Simulation summary

Q: What does r2SCAN+D3(BJ) give for Ba1 P1 Pt2 (space group Fddd, orthorhombic)?
A: The unit cell volume (32 atoms) is 826.2 Å³.

Q: What does r2SCAN give for BaYAuTe3 (space group Cmcm)?
A: The unit cell volume is 776.6 Å³, the number of formula units Z is 4 and the volume per atom is 32.36 Å³.

Q: What does MACE-MPA-0 (machine-learned potential) give for Ge2 Pb1 S1 Se2 (space group Imm2, orthorhombic)?
A: The conventional cell volume is 303.6 Å³ and the number of formula units Z is 2.

Q: What does BLYP give for Ba1 La1 Pt1 (space group P4/nmm, tetragonal)?
A: The conventional cell volume is 216.3 Å³ and the number of atoms in the cell is 6.

Q: What does PBEsol give for As1 F6 Li1 (space group R-3, rhombohedral)?
A: The unit cell volume (hexagonal axes, 24 atoms) is 292.2 Å³.

Q: What does optB88-vdW give for Au1 In2 Lu1 O6 (space group P-1, triclinic)?
A: The volume of the unit cell is 130.6 Å³ and the number of atoms in the cell is 10.

Task: estimate the mBEEF result for Br3 Cl3 Pt1 Ra1 (space group Cm, monoclinic).
Answer: volume of the conventional unit cell 509.9 Å³ and number of atoms in the cell 16

Q: What does PBEsol give for Co3 Ni1 Si8 (space group Pm-3m, cubic)?
A: The volume of the unit cell is 151.9 Å³ and the number of formula units Z is 1.

Q: What does r2SCAN+rVV10 give for Cs2 Li1 Ni3 Rh1 Te6 (space group R-3m, rhombohedral)?
A: The conventional cell volume (hexagonal axes) is 1072 Å³ and the number of formula units Z is 3.

Task: estimate the BLYP+D3 result for In2SeS (space group R3m).
Answer: unit cell volume (hexagonal axes) 356.2 Å³ and number of formula units Z 3

Task: estimate the r2SCAN result for Ca1 Ga2 Pt1 (space group Cmcm, orthorhombic).
Answer: unit cell volume (16 atoms) 304.6 Å³

Task: estimate the r2SCAN result for Ga2 P1 Sb1 (space group P3m1, trigonal).
Answer: unit cell volume 97.54 Å³ and number of formula units Z 1